Computed values

formula	symmetry	theory	result
monoclinic PtNi3Ge2Si2	Pm	r2SCAN	volume of the unit cell (16 atoms) 214.8 Å³
monoclinic Ti2Pd10AgAu5In2	C2/m	r2SCAN	volume of the unit cell (Z = 4) 1285 Å³
tetragonal TiPtAg	P4/nmm	r2SCAN	unit cell volume 97.70 Å³; number of atoms in the cell 6
tetragonal AuNiSn	I4/mmm	PET-OMat-S (machine-learned potential)	cell volume V 214.3 Å³; number of atoms in the cell 12